Computed values

At the r2SCAN meta-GGA level, Gd$_{2}$PmN$_{3}$ (P$\bar{3}$m1, No. 164) (remark: 4f levels left out) shows a net moment without the 4f moments of Pm of 14 μB per formula unit, a magnetisation without the 4f moments of Pm of 1.72 T and a spin polarisation at Fermi level percent without the 4f moments of Pm of 100.
At the HSE06+BSE level, CoLiC$_{4}$O$_{4}$ (P$\bar{4}$3m, No. 215) (at 2 GPa) shows an energy of the lowest bright exciton of 2.901 eV.
According to r2SCAN meta-GGA, La3Ni2In3 (C2/m) has a field gradient Vzz (Ni) of 9.51 ×10²¹ V/m², a field gradient's asymmetry (Ni) of 0.24, a quadrupole coupling size (Ni) of 37.2 MHz and a highest NQR line (Ni) of 18.8 MHz.
According to DFT-LDA, Sn$_{2}$Ru$_{3}$Si (Cmmm, No. 65) has a density of states within about 0.2 eV of the Fermi level of 0.338 states/eV per atom.
At the HSE06 hybrid DFT level, La2Ni2GeAs (P-6m2) shows a volume of 20.8 Å³/atom.
According to r2SCAN meta-GGA, a neutral Si vacancy in chalcopyrite ZnSiAs2 (I-42d) (Si-rich) has a unrelaxed formation energy of 3.90 eV.
At the r2SCAN meta-GGA level, Ac2O2(SO4) (C2/c) shows a mean Bader charge (Ac) of 2.32 e, a mean Bader charge (S) of 4.07 e and a mean Bader charge (O) of -1.45 e.
At the r2SCAN meta-GGA level, La4Cu2N (C2/m) shows an electrons per atom (filled shells, La 5d) of 2.1, a band centre from the Fermi level (filled shells, La 5d) of -1.66 eV, an electrons per atom (filled shells, La 4f) of 0.2, a band centre from the Fermi level (filled shells, La 4f) of -1.70 eV, an electrons per atom (filled shells, Cu 3d) of 9.7 and a band centre from the Fermi level (filled shells, Cu 3d) of -3.13 eV.
According to r2SCAN+U, FeCsF$_{4}$ (Pmma, No. 51) has a field gradient Vzz (Cs) of -1.12 ×10²¹ V/m², a field gradient's asymmetry (Cs) of 0.93, a quadrupole coupling size (Cs) of 0.093 MHz, a highest NQR line (Cs) of 0.018 MHz, a field gradient Vzz (Fe) of -8.00 ×10²¹ V/m² and a field gradient's asymmetry (Fe) of 0.06.
At the r2SCAN+rVV10 level, Sr$_{4}$BaS$_{5}$ (Immm, No. 71) (at 300 K) shows a frequency below which heat is carried in 100 nm grains (50%) of 78 cm-1 and a frequency below which heat is carried in 100 nm grains (90%) of 142 cm-1.
At the r2SCAN meta-GGA level, Sc3RhIn2AlGe2 (Amm2) shows a volume of 18.9 Å³/atom.
At the HSE06+D3 level, CaFAt (P4/nmm, No. 129) shows a volume of 26.1 Å³/atom.